DFT results

crystal  functional  interface energy [J/m²]
LaPd$_5$/AlGaN$_2$(000$\bar{1}$) Schottky junction  DFT (r2SCAN)  1.44
YCu$_2$/H-terminated diamond(111) Schottky junction  DFT (r2SCAN)  0.14
Al/GaAs(110) Schottky junction  DFT (r2SCAN)  0.567
TiAl3 on β-Ga2O3(-201)  DFT (r2SCAN)  -2.59